Computed values

Crystal & Space group & Theory & Magnetic moment per formula unit [μB] \\
\hline
Hf2 Ni9 Sc1 & No. 123 & r2SCAN & 0.18 \\